r2SCAN with spin–orbit coupling run on HgGaSbTe (space group R3m), p-type conduction (remark: The undoped crystal's own electrons and holes change the coefficient by 10 μV/K or more up to 10¹⁸ per cm³ at 300 K, up to 10¹⁹ at 600 K and up to 10²⁰ at 900 K, and the second set's often at heavier doping and lower temperature too. Those values, of which some even have their sign reversed, hang on the gap, and on giving electrons and holes the same relaxation time. r2SCAN can close a real gap. HSE06 gives these bands a gap of 0.01 eV) finished: Seebeck coefficient at 300 K (doping 1e+18 per cm³) = 39 μV/K, Seebeck coefficient at 300 K (doping 1e+19 per cm³) = 138 μV/K, Seebeck coefficient at 300 K (doping 1e+20 per cm³) = 71 μV/K
r2SCAN+rVV10 run on Sb₄SiTe₇ (space group P3̄m1) finished: field gradient Vzz (Si) = 0.186 ×10²¹ V/m², field gradient's asymmetry (Si) = 0.00
r2SCAN with spin–orbit coupling run on LaAsTe (space group Pnma), p-type conduction (remark: The undoped crystal's own electrons and holes change the coefficient by 10 μV/K or more up to 10¹⁸ per cm³ at 300 K, up to 10¹⁹ at 600 K and up to 10²⁰ at 900 K, and the second set's often at heavier doping and lower temperature too. Those values hang on the gap, and on giving electrons and holes the same relaxation time. r2SCAN usually makes a gap too narrow. HSE06 gives these bands a gap of 0.39 eV) finished: Seebeck coefficient at 300 K (doping 1e+18 per cm³) = 414 μV/K, Seebeck coefficient at 300 K (doping 1e+19 per cm³) = 301 μV/K, Seebeck coefficient at 300 K (doping 1e+20 per cm³) = 124 μV/K, Seebeck coefficient at 300 K (doping 1e+21 per cm³) = 27 μV/K
PBEsol run on Cu₄ZnSn (space group C2/m) finished: theoretical band gap = 0.00 eV